With r²SCAN+U, we obtain for Ni2Fe3Cr(PO4)6 (space group R3) an opposite-spin valence band edge below the VBM of 0.07 eV and an onset of opposite-spin states above the bottom of the conduction band of 2.01 eV.
Calculations on Ba2Ni7F18 (space group P-1) with r²SCAN+U yield an opposite-spin valence band edge below the VBM of 0.06 eV and an onset of opposite-spin states above the bottom of the conduction band of 0.27 eV.
Calculations on Ca2CuRuO6 (space group P21/c) with r²SCAN+U yield an opposite-spin valence band edge below the VBM of 0.73 eV and an onset of opposite-spin states above the bottom of the conduction band of 0.72 eV.
With r²SCAN+U, we obtain for Ca8Zn3CoSi8O28 (space group P-4) an opposite-spin valence band edge below the VBM of 0.84 eV and an onset of opposite-spin states above the bottom of the conduction band of 0.02 eV.
With r²SCAN+U, we obtain for NiPt(BO3)2 (space group R-3) an opposite-spin valence band edge below the VBM of 0.01 eV and an onset of opposite-spin states above the bottom of the conduction band of 0.13 eV.
Calculations on EuY2TaO7 (space group Cmcm) with r2SCAN meta-GGA yield an opposite-spin valence band edge below the VBM of 0.50 eV and an onset of opposite-spin states above the bottom of the conduction band of 3.10 eV.
With r2SCAN meta-GGA, we obtain for Ba6EuCl2F12 (space group P-6) an opposite-spin valence band edge below the VBM of 5.46 eV and an onset of opposite-spin states above the bottom of the conduction band of 0.06 eV.
Calculations on KEuSiS4 (space group P21) with r2SCAN meta-GGA yield an opposite-spin valence band edge below the VBM of 0.20 eV and an onset of opposite-spin states above the bottom of the conduction band of 3.71 eV.
Calculations on C14H15ClCuN2O7 (space group P-1) with r²SCAN+rVV10 yield an opposite-spin valence band edge below the VBM of 0.03 eV and an onset of opposite-spin states above the bottom of the conduction band of 1.08 eV.
Calculations on KAc2UO6 (space group Pnnm) with r²SCAN+U yield an opposite-spin valence band edge below the VBM of 1.30 eV and an onset of opposite-spin states above the bottom of the conduction band of 0.03 eV.
With r²SCAN+U, we obtain for Cs2RbNpBr6 (space group P21/c) an opposite-spin valence band edge below the VBM of 1.64 eV and an onset of opposite-spin states above the bottom of the conduction band of 0.77 eV.
With r2SCAN meta-GGA, we obtain for Rb3AmO4 (space group P2/c) an opposite-spin valence band edge below the VBM of 1.01 eV and an onset of opposite-spin states above the bottom of the conduction band of 2.24 eV.
With r²SCAN+rVV10, we obtain for Fr2NaPuAt6 (space group Fm-3m) an opposite-spin valence band edge below the VBM of 0.62 eV and an onset of opposite-spin states above the bottom of the conduction band of 1.63 eV.